Computed values

1. tetragonal SrNi4Zn8 in I4/mmm, #139: r²SCAN unscreened plasma frequency 5.26 eV, rms Fermi velocity ⟨v_F²⟩^(1/2) 5.83 ×10⁵ m/s, interconnect figure of merit ρλ 10.9 ×10⁻¹⁶ Ω m², minimum plasma frequency 3.94 eV, max. plasma freq. 5.80 eV, resistivity–mean free path product along the best axis 9.05 ×10⁻¹⁶ Ω m²
2. monoclinic RbHg2F8 in C2/m, #12: r2SCAN+rVV10 unscreened plasma frequency 0.42 eV, rms Fermi velocity ⟨v_F²⟩^(1/2) 0.37 ×10⁵ m/s, interconnect figure of merit ρλ 115 ×10⁻¹⁶ Ω m², minimum plasma frequency 0.18 eV, max. plasma freq. 0.51 eV, resistivity–mean free path product along the best axis 77.9 ×10⁻¹⁶ Ω m²
3. tetragonal MgV2Pd9 in P4/mmm, #123: r²SCAN unscreened plasma frequency 3.27 eV, rms Fermi velocity ⟨v_F²⟩^(1/2) 2.65 ×10⁵ m/s, interconnect figure of merit ρλ 13.7 ×10⁻¹⁶ Ω m², minimum plasma frequency 1.92 eV, max. plasma freq. 3.76 eV, resistivity–mean free path product along the best axis 10.8 ×10⁻¹⁶ Ω m²
4. SrNiCuSi in P-3m1: r²SCAN unscreened plasma frequency 4.80 eV, rms Fermi velocity ⟨v_F²⟩^(1/2) 6.65 ×10⁵ m/s, interconnect figure of merit ρλ 15.8 ×10⁻¹⁶ Ω m², minimum plasma frequency 1.35 eV, max. plasma freq. 5.81 eV, resistivity–mean free path product along the best axis 11.1 ×10⁻¹⁶ Ω m²
5. Hf2Zr7Rh2 in C2/m: r²SCAN unscreened plasma frequency 2.43 eV, rms Fermi velocity ⟨v_F²⟩^(1/2) 2.00 ×10⁵ m/s, interconnect figure of merit ρλ 18.6 ×10⁻¹⁶ Ω m², minimum plasma frequency 2.18 eV, max. plasma freq. 2.60 eV, resistivity–mean free path product along the best axis 17.2 ×10⁻¹⁶ Ω m²
6. hexagonal MgIr3B2 in P6/mmm, #191: r²SCAN unscreened plasma frequency 4.74 eV, rms Fermi velocity ⟨v_F²⟩^(1/2) 8.07 ×10⁵ m/s, interconnect figure of merit ρλ 18.2 ×10⁻¹⁶ Ω m², minimum plasma frequency 4.72 eV, max. plasma freq. 4.75 eV, resistivity–mean free path product along the best axis 16.8 ×10⁻¹⁶ Ω m²
7. orthorhombic Ti6WFe5 in Immm, #71: r²SCAN unscreened plasma frequency 4.30 eV, rms Fermi velocity ⟨v_F²⟩^(1/2) 3.70 ×10⁵ m/s, interconnect figure of merit ρλ 10.9 ×10⁻¹⁶ Ω m², minimum plasma frequency 4.04 eV, max. plasma freq. 4.45 eV, resistivity–mean free path product along the best axis 10.4 ×10⁻¹⁶ Ω m²
8. tetragonal CoBe3 in I4/mmm, #139: r²SCAN unscreened plasma frequency 4.75 eV, rms Fermi velocity ⟨v_F²⟩^(1/2) 8.73 ×10⁵ m/s, interconnect figure of merit ρλ 19.5 ×10⁻¹⁶ Ω m², minimum plasma frequency 3.44 eV, max. plasma freq. 5.28 eV, resistivity–mean free path product along the best axis 16.3 ×10⁻¹⁶ Ω m²